DFT-r2SCAN run on ScTaGe (P4/nmm) finished: ε1 at 633 nm = 4.1, ε2 at 633 nm = 22
DFT-r2SCAN run on Ba2Rh3Ir2B4 (Fmmm) finished: ε1 at 633 nm = 6.0, ε2 at 633 nm = 15
DFT-r2SCAN run on Y5RuAu4 (P4/mmm) finished: ε1 at 633 nm = -3.0, ε2 at 633 nm = 9.8
DFT-r2SCAN run on orthorhombic SrAuZn₂Ga (Imm2) finished: ε1 at 633 nm = -13, ε2 at 633 nm = 15